crystal	space group	case	theory	remark	result
In₄SSe₃Te₂	R3m	lattice fixed to that of Sb₄SSe₃Te₂	rVV10	-	density of states N(E) averaged over approximately EF ± 0.2 eV 0.285 states/eV per atom
NpRh₂Ge₂	I4/mmm	(110) plane strained biaxially by +0.5%	HSE	-	density of states N(E) averaged over approximately EF ± 0.2 eV 0.330 states/eV per atom; spin polarization near the Fermi level 6.74 %; maximum local spin moment 3.815 Bohr magnetons
YScAuAg	F4̄3m	-	vdW-DF3-opt1	-	density of states N(E) averaged over approximately EF ± 0.2 eV 0.756 states/eV per atom; mean Fermi velocity ⟨vF⟩ 3.994 10⁵ m/s
AlAsS₂	P2/c	-	SCAN	-	density of states N(E) averaged over approximately EF ± 0.2 eV 0.156 states/eV per atom
VNi₂Si₃	P4̄m2	-	r2SCAN+rVV10	-	density of states N(E) averaged over approximately EF ± 0.2 eV 0.639 states/eV per atom
PdZrSb2	P4/nmm	(100) surface, 6.3 Å film	r2SCAN+SOC	doubtful	density of states N(E) averaged over approximately EF ± 0.2 eV 0.538 states/eV per atom
HfSb₂	I4/mcm	(101) face, slab thickness = 4.5 Å	r2SCAN+SOC	-	density of states N(E) averaged over approximately EF ± 0.2 eV 0.678 states/eV per atom
WCo	R3̄m	(101̄0) face, slab thickness = 5.4 Å	GGA-PBEsol	-	density of states N(E) averaged over approximately EF ± 0.2 eV 1.176 states/eV per atom; spin polarization near the Fermi level -14.15 %; maximum local spin moment 0.907 Bohr magnetons